crystal; space group; functional; remark; atomic volume [Å3/atom]
orthorhombic CoCuFeGeSn; Pmma; HSE06; doubtful; 15.3